DFT results

Sr3LaZnRuO8 [Amm2] was studied in r²SCAN, where its total spin moment equals 0.00 μB per formula unit.
Within r²SCAN, UWO6 [R-3] is found to have a total spin moment of 0.00 μB/formula unit.
Within r²SCAN+rVV10, K2U2NpS6 [C2/m] is found to have a net moment per formula unit of 9.00 μB.
Within MS2, RhCo [P-6m2] is found to have a net moment per formula unit of 2.57 μB.
Cs2Sr(TeO3)2 [R-3m] was studied in r²SCAN+rVV10, where its total magnetic moment equals 0.00 μB/formula unit.
Within PBE0, CeZr15O32 [P1] is found to have a net moment of 0.00 μB/formula unit.
WNiCoCu [F-43m] was studied in r²SCAN (remark: doubtful; another spin order may be lower), where its magnetic moment equals 1.97 μB per formula unit.
Within r²SCAN, La3PBr3 [I4132] is found to have a magnetic moment per formula unit of 0.00 μB.
Within r²SCAN+rVV10, Y10Sb3Te3 [P-62m] is found to have a magnetic moment of 0.00 μB per formula unit.
Within r²SCAN, Al5Rh(BO3)6 [P-3] is found to have a net magnetic moment per formula unit of 0.00 μB.
Within r²SCAN+rVV10, CoNiBe2 [P4/mmm] is found to have a net moment per formula unit of 0.00 μB.
Mo3NiB3 [Cmcm] was studied in r²SCAN, where its net moment equals 0.00 μB per formula unit.
Within r²SCAN, LaMnF6 [P42/mcm] (remark: another spin order may be lower) is found to have a total magnetic moment per formula unit of 4.0 μB.
Within PBEsol, MgCo2Cd [P4/mmm] (remark: not the ground state) is found to have a total magnetic moment of 2.35 μB per formula unit.
Within r²SCAN, W15CrRh48 [Fmm2] is found to have a magnetic moment of 0.00 μB/formula unit.
Within PBE, LiZrTiSi2 [P42/mnm] is found to have a magnetic moment per formula unit of 0.00 μB.
Within HSE06, ZnSnF4 [P-1] is found to have a magnetic moment of 0.00 μB per formula unit.
Li2MnWO6 [R3] was studied in r²SCAN, where its net moment per formula unit equals 0.00 μB.
BePO3F [C2/m] was studied in r²SCAN+rVV10, where its net moment per formula unit equals 0.00 μB.
Within r²SCAN+U, RbMnPaO5 [Cc] is found to have a magnetic moment of 3.00 μB/formula unit.
Cs2CuO3 [P-1] was studied in r²SCAN+rVV10, where its magnetic moment equals 0.00 μB/formula unit.
KCuUSe3 [Cmcm] was studied in r²SCAN+rVV10, where its net moment equals 2.00 μB/formula unit.
Within r²SCAN, Fe2NiInN [P4/mmm] is found to have a magnetic moment per formula unit of 0.00 μB.
Mg2Pt3Al [P4/mmm] was studied in r²SCAN, where its total spin moment per formula unit equals 0.00 μB.